DFT results

When IrI4 (space group #12) is calculated with r2SCAN+rVV10, the occupation n_5d per Ir atom is 7.8, the occupied Ir 5d band center relative to the valence band maximum is -2.56 eV, the occupation n_5p per I atom is 5.0 and the occupied I 5p band center relative to the valence band maximum is -2.71 eV.

We ran r2SCAN on Pd6SrAs4 (space group #187) and found that its occupation n_4d per Pd atom is 9.2, its occupied Pd 4d band centre relative to E_F is -3.36 eV, its occupation n_4s per As atom is 1.7, its occupied As 4s band centre relative to E_F is -11.63 eV, its occupation n_4p per As atom is 3.6 and its occupied As 4p band centre relative to E_F is -4.13 eV.

When ScCs3S3 (space group #12) is calculated with r2SCAN+rVV10, the occupation n_5p per Cs atom is 6.0, the occupied Cs 5p band center relative to the valence band maximum is -7.75 eV, the occupation n_3d per Sc atom is 1.7, the occupation n_3p per S atom is 5.1 and the occupied S 3p band center relative to the valence band maximum is -0.84 eV.

When Li2WF6 (space group P42/mnm) is calculated with r2SCAN+U, the occupation n_5d per W atom is 3.3, the occupied W 5d band center relative to the valence band maximum is -4.06 eV, the occupation n_2p per F atom is 5.6 and the occupied F 2p band center relative to the valence band maximum is -5.13 eV.